Calculations on CuLiS3Zr (#11) with r²SCAN yield a volume of the unit cell (Z = 2) of 208.6 Å³ and a volume per atom of 17.38 Å³.
With LDA, we obtain for Nb2O5 (diniobium pentoxide) (#65) a cell volume (14 atoms) of 188.8 Å³.
With r²SCAN+rVV10, we obtain for NbRbSe2 (#194) a unit cell volume of 189.7 Å³ and a number of formula units Z of 2.
Calculations on GePt3Si2TiZr2 (#44) with SevenNet-l3i5 (machine-learned potential) yield a conventional cell volume (Z = 2) of 340.0 Å³ and a volume per atom of 18.89 Å³.
Calculations on PtAlGe (F-43m) with r²SCAN yield a cell volume of 208.1 Å³ and a number of formula units Z of 4.
Calculations on PtAu2MoO6 (C2/c) with r²SCAN yield a unit-cell volume of 596.8 Å³, a number of atoms in the cell of 40 and a volume per atom of 14.92 Å³.
Calculations on BiHfKO6Pt (#146) with r²SCAN+rVV10 yield a volume of the conventional unit cell (hexagonal axes, 30 atoms) of 388.5 Å³.
Calculations on CoCrLiO3 (#12) with r²SCAN+U yield a unit-cell volume of 216.0 Å³, a number of formula units Z of 4 and a volume per atom of 9.000 Å³.
Calculations on cubic dinitrogen tetraoxide (#204) with r²SCAN+rVV10 yield a cell volume V (36 atoms) of 438.8 Å³ and a volume per atom of 12.19 Å³.
Calculations on AlB2N3 (#155) with GGA-PBE yield a cell volume (hexagonal axes) of 355.3 Å³ and a number of formula units Z of 6.
Calculations on GeTiO4 (F-43m) with MACE-MPA-0 (machine-learned potential) yield a unit cell volume (24 atoms) of 554.7 Å³.
Calculations on Mg4CdTe5 (P3m1) with GGA-PBEsol yield a unit cell volume of 671.6 Å³, a number of formula units Z of 2 and a volume per atom of 33.58 Å³.